First-principles data

Calculations on CaMnF₆ in R-3 with r2SCAN+U yield an effective DOS Nv (T = 300 K) of 1e+21 cm⁻³, a spacing between the uppermost valence band and the next one of like spin of 0.01 eV and a depth of the opposite-spin valence-band top below the VBM of 0.35 eV.